DFT results

With SevenNet-0 (machine-learned potential), we obtain for InGaZnO$_4$ (Imma) a volume of the conventional unit cell (Z = 4) of 337.7 Å³. Calculations on Ti$_3$Au$_2$In (P4/mmm) with MACE-MPA-0 (machine-learned potential) yield a volume of the conventional unit cell of 106.8 Å³ and a number of formula units Z of 1. Calculations on Be$_2$AsN$_3$ (Cmc2$_1$) with DFT-PBEsol yield a volume of the conventional unit cell of 206.8 Å³ and a number of formula units Z of 4. Calculations on AuAgGe$_4$P$_4$ (P2/c) with DFT-r2SCAN yield a volume of the conventional unit cell (Z = 2) of 389.8 Å³. Calculations on ScNiZnAl (Imm2) with DFT-r2SCAN yield a volume of the conventional unit cell of 117.0 Å³ and a number of formula units Z of 2. With r2SCAN+SOC, we obtain for NaHfS2 (R-3m) a volume of the conventional unit cell (hexagonal axes, Z = 3) of 231.9 Å³. Calculations on FeIr$_2$Zn (P4/mmm) with DFT-PBEsol yield a volume of the conventional unit cell (4 atoms) of 52.51 Å³. Calculations on K1 Mn1 O2 (Pna2_1) with r2SCAN+U yield a volume of the conventional unit cell of 243.5 Å³ and a number of formula units Z of 4. Calculations on SiWO4 (Cmmm) with PET-MAD-S 1.6 (machine-learned potential) yield a volume of the conventional unit cell of 111.6 Å³, a number of atoms in the cell of 12 and a volume per atom of 9.299 Å³. With HSE06+D3, we obtain for Hf2ZrTiSe8 (P2/m) a volume of the conventional unit cell of 297.7 Å³ and a number of atoms in the cell of 12. With DFT-PBEsol, we obtain for Al$_5$InGa$_2$N$_2$As$_6$ (Pm) a volume of the conventional unit cell of 312.9 Å³ and a number of formula units Z of 1. Calculations on trigonal Se (P3$_1$21) with PET-MAD-S 1.6+D3(BJ) (machine-learned potential) yield a volume of the conventional unit cell of 82.57 Å³, a number of atoms in the cell of 3 and a volume per atom of 27.52 Å³. Calculations on Ni$_2$Ga (Cmmm) with DFT-PBEsol yield a volume of the conventional unit cell of 69.30 Å³ and a number of atoms in the cell of 6. With CHGNet 0.3.0+D3(BJ) (machine-learned potential), we obtain for GaVO$_4$ (C2/m) a volume of the conventional unit cell (24 atoms) of 279.3 Å³. With PET-MAD-S 1.6 (machine-learned potential), we obtain for ordered Cd$_{0.8}$Zn$_{0.2}$S$_{0.2}$Se$_{0.8}$ (Imm2) a volume of the conventional unit cell of 536.4 Å³ and a number of atoms in the cell of 20. Calculations on Nb$_2$Mo$_5$ (C2/m) with DFT-HSE06 yield a volume of the conventional unit cell (14 atoms) of 224.0 Å³. Calculations on U2Mn2C3 (C2/m) with DFT-r2SCAN yield a volume of the conventional unit cell (14 atoms) of 169.8 Å³ and a volume per atom of 12.13 Å³. With DFT-r2SCAN, we obtain for In$_4$Hf$_9$N$_6$ (P-6m2) a volume of the conventional unit cell of 295.6 Å³ and a number of formula units Z of 1. With DFT-PBEsol, we obtain for ordered Sn$_{0.5}$Ge$_{0.5}$S$_{0.25}$Te$_{0.75}$ (P-1) a volume of the conventional unit cell (8 atoms) of 211.7 Å³ and a volume per atom of 26.46 Å³. With DFT-r2SCAN, we obtain for CdSnSe$_2$ (R-3m) a volume of the conventional unit cell (hexagonal axes, 12 atoms) of 302.5 Å³ and a volume per atom of 25.21 Å³. With DFT-PBE, we obtain for Hf$_2$VC$_3$ (P2$_1$/m) a volume of the conventional unit cell of 136.2 Å³, a number of atoms in the cell of 12 and a volume per atom of 11.35 Å³. With r2SCAN+rVV10, we obtain for Re$_4$As$_6$Se$_3$ (R3m) a volume of the conventional unit cell (hexagonal axes) of 748.4 Å³ and a number of formula units Z of 3. With BEEF-vdW, we obtain for TiFeSi (Ima2) a volume of the conventional unit cell (Z = 12) of 467.3 Å³. With HISS, we obtain for Mn2Co3Tl (Cmmm) (remark: doubtful: it relaxed to a cell whose proportions differ from the given one's by over 8%) a volume of the conventional unit cell of 189.6 Å³, a number of formula units Z of 2 and a volume per atom of 15.80 Å³. With DFT-r2SCAN, we obtain for Li$_3$NiCoMnO$_6$ (C2) a volume of the conventional unit cell (24 atoms) of 199.7 Å³. With DFT-r2SCAN, we obtain for Y2Zr3Rh4 (P21/c) a volume of the conventional unit cell (Z = 2) of 365.8 Å³. With r2SCAN+rVV10, we obtain for inverse perovskite Ba$_3$PbO a volume of the conventional unit cell of 162.2 Å³ and a number of formula units Z of 1. Calculations on TiV$_2$Si (P4$_2$/mmc) with DFT-PBEsol yield a volume of the conventional unit cell (8 atoms) of 106.6 Å³. Calculations on TiSi2-type TiGe$_2$ with DFT-PBEsol yield a volume of the conventional unit cell (24 atoms) of 372.1 Å³. Calculations on ordered Mg$_{0.5}$Cd$_{0.5}$GeBiAs (C2) with DFT (LDA) yield a volume of the conventional unit cell (16 atoms) of 448.8 Å³ and a volume per atom of 28.05 Å³. With DFT-PBEsol, we obtain for Sc$_2$Pd$_8$Zn$_2$InGa$_3$ (Immm) a volume of the conventional unit cell of 485.1 Å³ and a number of formula units Z of 2. With DFT-r2SCAN, we obtain for Sc$_4$NbV$_3$Ir$_8$Sb$_8$ (P-4) a volume of the conventional unit cell (Z = 1) of 473.5 Å³ and a volume per atom of 19.73 Å³.